DFT results

Sc5RhAg4 (P4/mmm) by PET-OMAD-S (machine-learned potential) → volume 18.6 A^3/atom